DFT results

Task: estimate the r2SCAN+rVV10 result for tetragonal AgIn₂AsTe₂(001) surface [I4̄m2, #119].
Answer: VBM depth below vacuum 5.00 eV